Simulation summary

crystal & space group & system & method & remark & surface energy σ [J/m^2] \\
\hline
O$_{48}$PbSr$_{7}$Ta$_{16}$ & Cm, no. 8 & (021) slab & r2SCAN & - & 1.3 \\
Au8Ag3 & C2/m & (100) surface, 8.8 Å film & HISS & doubtful: it includes the strain energy of another functional's geometry & 1.1 \\
Ba$_{6}$O$_{21}$SbTlZr$_{6}$ & R$\bar{3}$, no. 148 & (10$\bar{1}$1) slab & r2SCAN & - & 1.4 \\
dittmarite-type KMnPO$_{4}$·H$_{2}$O & - & (110) slab & r²SCAN+U+rVV10 & - & 0.6 \\
In$_{2}$MgN$_{4}$Sn & Pmn2$_{1}$, no. 31 & (110) slab & r²SCAN+rVV10 & - & 1.7 \\
ordered Hf$_{0.4}$Zr$_{0.6}$N & I4/mmm, no. 139 & (110) slab, 9.1 Å film & PET-MAD-S 1.6 (machine-learned potential) & - & 1.4 \\
CaO$_{5}$Te$_{2}$ & Pbcn, no. 60 & (111) slab & r2SCAN & - & 0.4 \\
LaNi4Sb3O12 & P1 & (-111) surface & r²SCAN+U+rVV10 & - & 1.2 \\
AlIrSi & Pnma, no. 62 & (101) slab & r2SCAN & - & 1.0 \\
CdCl$_{6}$KSb & P312, no. 149 & (11$\bar{2}$0) slab, 10.3 Å film & HSE06 & - & 0.1 \\
MgCd2Zn3S6 & P31m & (10-10) surface, 11.7 Å film & LAK & doubtful: it includes the strain energy of another functional's geometry & 0.5 \\
ScHf4NbSi4 & Pm & (102) surface & r2SCAN & - & 2.4 \\
L10 FeNi & P4/mmm & (100) surface & r2SCAN & - & 2.6 \\
hafnium triselenide & P2$_{1}$/m, no. 11 & (001) slab & r²SCAN+rVV10 & - & 0.2 \\
pyrite-type RhSe2 & Pa-3 & (100) surface & r2SCAN & - & 0.4 \\
Ge$_{2}$KLuO$_{6}$ & C2/c, no. 15 & (110) slab & r²SCAN+rVV10 & - & 1.1 \\
thorutite (thorium titanate) & - & (010) slab & r²SCAN+rVV10 & - & 1.2 \\
Nb$_{5}$Se$_{8}$ & C2/m, no. 12 & (100) slab & r²SCAN+rVV10 & - & 0.2 \\
AlBePd$_{39}$Sc$_{7}$Sn$_{8}$ & Imm2, no. 44 & (101) slab & r2SCAN & - & 1.5 \\
AlCuMo$_{2}$Ru$_{4}$ & R$\bar{3}$m, no. 166 & (11$\bar{2}$0) slab, 10.6 Å film & r²SCAN+D3(BJ)+SOC & doubtful: it includes the strain energy of another functional's geometry & 3.2 \\
triclinic copper(II) tungstate & P$\bar{1}$, no. 2 & (001) slab, outermost layer O, subsurface CuO & r2SCAN & - & 0.4 \\
NiRb$_{2}$S$_{4}$Ta & C2/c, no. 15 & (10$\bar{1}$) slab & r²SCAN+rVV10 & - & 0.2 \\
OSn$_{2}$Ti$_{6}$ & I4/mmm, no. 139 & (110) slab & r2SCAN & - & 1.6 \\
MoO3 & P63/m & (10-10) surface, another cut & r2SCAN & - & 0.2 \\
Ce$_{2}$Ga$_{10}$Ni & I4/mmm, no. 139 & (001) slab, outermost layer half a plane of Ga, subsurface Ga and Ce & r2SCAN & - & 1.1 \\
ordered In$_{0.5}$Ga$_{0.5}$O & R$\bar{3}$m, no. 166 & (10$\bar{1}$0) slab, 4.3 Å film & LDA & doubtful: it includes the strain energy of another functional's geometry & 1.3 \\
Hg$_{2}$Mn$_{2}$O$_{7}$ & Fd$\bar{3}$m, no. 227 & (211) slab & r2SCAN & - & 0.6 \\
BiCa$_{2}$O$_{4}$ & Pbam, no. 55 & (011) slab & r²SCAN+rVV10 & - & 0.8 \\
GaGeMn$_{2}$ & P2$_{1}$, no. 4 & (101) slab & r2SCAN & - & 1.1 \\
Bi$_{2}$PbTl$_{2}$ & I4mm, no. 107 & (105) slab & r²SCAN+rVV10 & - & 0.4 \\
Fe6RhSi & P4/mmm & (112) surface & r2SCAN & - & 2.2 \\
AsCd$_{2}$GaS$_{2}$ & P3m1, no. 156 & (01$\bar{1}$3) slab & r²SCAN+rVV10 & - & 0.7 \\